First-principles data

Mg$_{6}$MnGa$_{2}$ [No. 189] by DFT (r2SCAN) (remark: not the ground state) => unit-cell volume 177.5 Å³, number of formula units Z 1
Ca$_{7}$BeMo$_{8}$O$_{32}$ [No. 1] by DFT (r2SCAN) => conventional cell volume 621.1 Å³, number of atoms in the cell 48
Hf$_{2}$TiN$_{2}$ [No. 12] by DFT (PBEsol) => unit cell volume 127.6 Å³, number of atoms in the cell 10
B$_{5}$AlP$_{5}$As [No. 156] by PET-OMAD-S (machine-learned potential) => conventional cell volume (Z = 1) 157.4 Å³